We ran r²SCAN, of the electrons alone, at long wavelengths on Li₂MgCl₄ (space group Pna2₁, No. 33) and found that its refractive index is 1.535 and its birefringence is 0.012.
When K2LaYO4 (space group C2/m) is calculated with r²SCAN, of the electrons alone, at long wavelengths, the refractive index is 1.848 and the birefringence is 0.169.
We ran r²SCAN, of the electrons alone, at long wavelengths on SrNpN3 (space group Ibam) and found that its refractive index is 3.484 and its birefringence is 0.951.
We ran r²SCAN, of the electrons alone, at long wavelengths on BaBeSiO₄ (space group Cm, No. 8) and found that its refractive index is 1.680 and its birefringence is 0.025.